Calculated properties

At the mBEEF level, L12 TaRh3 (space group #221) shows a ΔHf of -0.68 eV per atom. According to r2SCAN, Gd3Mg3CuGa2 (space group #189) has a dNN(Mg–Cu) of 2.80 Å, a dNN(Mg–Ga) of 2.84 Å and a dNN(Gd–Cu) of 3.03 Å. At the r2SCAN level, TaVNiIr (space group #47) shows a number of 5d electrons per tantalum atom in filled states of 4.1, an occupied Ta 5d band centre relative to EF of -3.03 eV, a number of 3d electrons per vanadium atom in filled states of 3.9, an occupied V 3d band centre relative to EF of -1.98 eV, a number of 3d electrons per nickel atom in filled states of 8.8 and an occupied Ni 3d band centre relative to EF of -2.25 eV. According to HSE06 + spin-orbit coupling, electrons in SrTaSbO6 (space group P-31c) has a peak relaxation-time-normalized power factor at 300 K of 11 ×10¹⁰ W/(m K² s), a peak relaxation-time-normalized power factor at 600 K of 20 ×10¹⁰ W/(m K² s) and a peak relaxation-time-normalized power factor at 900 K of 28 ×10¹⁰ W/(m K² s). According to PBEsol, LaGa6AlN8 (space group #111) has a static k value of 13.0. According to r2SCAN, Ti2SbP (space group R3m) has an imaginary dielectric function ε2 (interband only) at 3 eV of 16 and an imaginary dielectric function ε2 (interband only) at 5 eV of 8.2. According to r2SCAN+rVV10, K3Bi2NpS6 (space group #12) has an energy above the hull (EAH) of 0.0 meV atom⁻¹, a cohesive energy of 3.89 eV per atom, a density of 4.96 g cm⁻³ and a formation energy with SOC of -1.210 eV per atom. At the r2SCAN+rVV10 level, Cs2BaUSe4 (space group #10) shows a U-projected spin moment magnitude from a calculation with spin-orbit coupling of 1.89 Bohr magnetons and a total spin mag. moment incl. SO coupling of 1.91 μB per formula unit. At the r2SCAN+rVV10 shifted to the HSE06 gap level, NaLaS2 (space group #166) shows an ordinary index no at 589 nm (E ⊥ c) of 2.38 and an index of refraction for c-polarized light (589 nm) of 2.24. At the r2SCAN level, Ba5Ti2N6 (space group #2) shows a Pugh ratio (K/G) of 2.03, a longitudinal elastic wave velocity (vl) of 4.39 km/s, a transverse sound velocity of 2.39 km/s, an average sound speed v_avg of 2.67 km/s, a Debye temperature of 292 K and a κ_min of 0.69 W m-1 K-1. According to r2SCAN+rVV10, C12H18ClNO2 (space group #4) has an electron density-of-states effective mass of 2.8 m_0, a conduction band effective density of states Nc at 300 K of 1.2e+20 cm⁻³, an energy separation between the two lowest conduction bands of 0.35 eV, a valence-band hole effective mass of 3.3 m_0, a valence-band density-of-states effective mass of 8.5 m_0 and a valence-band effective DOS at 300 K of 6.2e+20 cm⁻³. According to r2SCAN, the (111) facet of spinel Ni3S4 (terminated by half a layer of Ni, with S beneath) has a γ_surf of 0.99 J/m². According to r2SCAN, NiV3S6 (space group #2) has an EFG tensor eigenvalue Vzz for Ni of 1.50 ×10²¹ V/m², an asymmetry parameter of the electric field gradient at Ni of 0.36, a magnitude of CQ(Ni) of 5.89 MHz and a highest zero-field quadrupole resonance frequency of the Ni nuclei of 3.01 MHz. According to r2SCAN, Ti2IrZn (space group Cmcm) has a ΔHf of -0.59 eV per atom. According to PBEsol, Na3CrH6 (space group C2/m) has an electron effective mass m* of 0.86 m_0. According to r2SCAN, La2Sc2Ge2C (space group #139) has a calculated band gap of 0.00 eV. According to r2SCAN with HSE06 band edges, P substituting for S (P_{S}) in PbFCl-type NdSF has a N_unpaired (q = +3) of 0.00, a N_unpaired (q = +1) of 0.00, a N_unpaired (q = 0) of 1 and a N_unpaired (q = -1) of 0.00. At the r2SCAN+rVV10 level, CsF(100) (Fm-3m)/CsPbF3(100) (Pm-3m) shows an ideal work of separation of 0.288 J/m², a shortest interfacial contact distance of 2.91 Å and an interface dipole potential of -0.347 eV. At the r2SCAN level, Sn hopping between interstitial positions in zinc-blende GaP (charge state +2) shows an Em (3D) of 1.29 eV. According to r2SCAN+rVV10, Sc2Te3(001) (Fddd)/IrP3(110) (Im-3) has an ideal work of separation of 1.30 J/m², a shortest interfacial contact distance of 2.56 Å and an interface dipole potential of 0.47 eV. At the r2SCAN+rVV10 with HSE06 band edges level, a PtSe2(0001) (P-3m1) contact to Zn2SnO4(001) (Imma) [spinel (100)] (remark: this method failed a lab check: a barrier's change between two metals on one substrate) shows an n-type Schottky barrier height of 1.20 eV and a p-type Schottky barrier height of 1.61 eV. At the r2SCAN+rVV10 level, K2GeSe3 (space group #2) shows an ω_max of 334 cm^-1, a highest zone-centre LO frequency of 334 cm^-1, a mean phonon frequency of 129 cm^-1, a Debye temperature from the mean phonon frequency of 247 K, a largest phonon DOS gap of 34 cm^-1 and a zero-point energy (ZPE) of 24.0 meV atom⁻¹. According to HSE06, FeCoRuGe (space group #216) (1 + 1 superlattice) has a polycrystalline Poisson's ratio ν (Hill average) of 0.319, a vL (polycrystal) of 5.865 km/s, a polycrystalline transverse sound velocity of 3.027 km/s and a ΘD (elastic) of 433.3 K. At the r2SCAN level, the (110) facet of TcAl6 (space group #63) (Al-terminated, with 2 Al beneath) shows a γ_surf of 1.47 J/m². According to r2SCAN+U, Cu3FeGaRh3O9 (space group #156) has a density of 6.57 g cm⁻³ and a signed distance to the hull of all other phases (positive above) of 28 meV atom⁻¹. At the r2SCAN level, Ti5C4O (space group #12) shows a Re(ε) at 633 nm of 7.3 and an ε″(633 nm) of 9.7. At the r2SCAN level, CoGaAsO (space group #129) shows a number of 4s electrons per arsenic atom in filled states of 1.7, an occupied As 4s band centre relative to EF of -11.01 eV, a number of 4p electrons per arsenic atom in filled states of 3.4, an occupied As 4p band centre relative to EF of -3.39 eV, a number of 2p electrons per oxygen atom in filled states of 4.9 and an occupied O 2p band centre relative to EF of -5.10 eV. According to r2SCAN+rVV10, the olivine-structured BeAl2O4(100)–Ni(111) interface (remark: this method failed a lab check: a work of adhesion's change between two substrates) has an ideal work of separation of 1.83 J/m², a work of adhesion Wad (at most 2γ_metal) of 1.83 J/m² and an equilibrium contact angle of 105 deg. At the r2SCAN level, the (112) facet of Rh2VSn (space group #139) (Rh2VSn-terminated, with Rh2VSn beneath) shows a magnetization integrated within the sphere around each topmost V atom of 1.92 Bohr magnetons. At the r2SCAN level, Zn2SnSiAs4 (space group #121) shows a one-dimensional rms displacement of Zn atoms at 0 K of 0.047 Å, a one-dimensional rms displacement of Sn atoms at 0 K of 0.038 Å, a one-dimensional rms displacement of Si atoms at 0 K of 0.049 Å and a one-dimensional rms displacement of As atoms at 0 K of 0.041 Å. According to r2SCAN+rVV10, CaLa2YSb4 (space group #10) has an EFG tensor eigenvalue Vzz for Ca of -0.06 ×10²¹ V/m², an asymmetry parameter of the electric field gradient at Ca of 0.77, a magnitude of CQ(Ca) of 0.061 MHz, a highest zero-field quadrupole resonance frequency of the Ca nuclei of 0.012 MHz, an EFG tensor eigenvalue Vzz for Y of -0.40 ×10²¹ V/m² and an asymmetry parameter of the electric field gradient at Y of 0.36. At the r2SCAN level, Ta6W5Ru (space group Immm) shows a dNN(Ta–Ru) of 2.77 Å and a dNN(Ta–W) of 2.78 Å.